According to r²SCAN+rVV10, C4H5N3O5 (Cmc21) has a mean electron mass of 3.80 electron masses.
According to r²SCAN, HfRu3B (Pm-3m) has a calculated band gap of 0.00 eV.